DFT results

SiGe (No. 11) | HSE06 | cell volume V (12 atoms) 257.0 Å³ | volume per atom 21.41 Å³
SrAl2Te4 (I422) | PBEsol+D3(BJ) | volume of the conventional unit cell (14 atoms) 426.3 Å³
C40 NbSi2 | MACE-MPA-0 (machine-learned potential) | unit cell volume 132.1 Å³ | number of atoms in the cell 9
ZrS2 (No. 194) | PBE+D3(BJ) | unit cell volume 129.6 Å³ | number of formula units Z 2
Sc6P3TeS2 (No. 12) | r2SCAN | unit cell volume 469.7 Å³ | number of formula units Z 2
AlGa2Nb3N8 (Pm) | SevenNet-l3i5 (machine-learned potential) | unit-cell volume (Z = 1) 198.0 Å³
FeIn4Si5 (No. 156) | r2SCAN | cell volume V 1686 Å³ | number of formula units Z 8
NaBa2AgBr6 (R3) | MACE-MPA-0 (machine-learned potential) | conventional cell volume (hexagonal axes, Z = 3) 1107 Å³
Cu6GaSn (Pmm2) | r2SCAN | unit cell volume (8 atoms) 104.7 Å³
AcB6 (No. 221) | r2SCAN | volume of the unit cell (7 atoms) 74.27 Å³
Ag2LiAsTe4 (I-4) | PBEsol | unit cell volume (Z = 2) 477.7 Å³
LaVI5O16 (P21/c) | SCAN | unit cell volume (Z = 4) 1406 Å³ | volume per atom 15.28 Å³